Simulation summary

* Cs4In3AlSi2P8 (C2): r²SCAN+rVV10 volume of the conventional unit cell 998.6 Å³, number of formula units Z 2, volume per atom 27.74 Å³
* CaCuOS (Pmmm): SevenNet-0 (machine-learned potential) volume of the conventional unit cell 64.17 Å³, number of atoms in the cell 4
* Bi15SbO24 (P1): r²SCANh volume of the conventional unit cell 723.6 Å³, number of formula units Z 1
* Nb3Pd (Pm-3n): DFT (PBEsol) volume of the conventional unit cell (Z = 2) 135.2 Å³
* CdCu2O3 (Pmmn): DFT (r2SCAN) volume of the conventional unit cell 141.5 Å³, number of formula units Z 2
* In4P3Sb (I-42m): GFN1-xTB (tight binding) volume of the conventional unit cell 450.1 Å³, number of formula units Z 2, volume per atom 28.13 Å³
* Cu2ZnSnSe4 (Fmm2): DFT (r2SCAN) volume of the conventional unit cell (Z = 4) 740.1 Å³
* Sc2Ni2N3Cl3 (P-6m2): DFT (PBE) volume of the conventional unit cell 152.5 Å³, number of atoms in the cell 10
* RbKCuTaSe4 (F222): r²SCAN+rVV10 volume of the conventional unit cell (Z = 8) 1880 Å³, volume per atom 29.38 Å³
* ZnCdHg2S3Se (Pm): Stillinger-Weber (force field) volume of the conventional unit cell 195.2 Å³, number of formula units Z 1
* InAlGa2PSb3 (Cm): hybrid DFT (HSE06) volume of the conventional unit cell 449.1 Å³, number of atoms in the cell 16
* V5Tl (Cmmm): r²SCAN+SOC volume of the conventional unit cell 175.2 Å³, number of formula units Z 2